First-principles data

We ran r²SCAN on In2Cu5Ba (space group Immm) and found that its unscreened Drude plasma energy is 5.15 eV, its unscreened plasma energy (minimum over polarisation directions) is 4.63 eV, its ħω of the lowest plasmon is 10.75 eV, its plasmonic quality factor −ε_1/ε_2 at 633 nm is 1.2, its solar absorptance at zero transmittance is 29 % and its visible transmittance T_vis at a film thickness of 10 nm is 37 %.

When C14H20CoSi2 (space group P21) is calculated with r2SCAN+rVV10, the compression modulus is 10 GPa.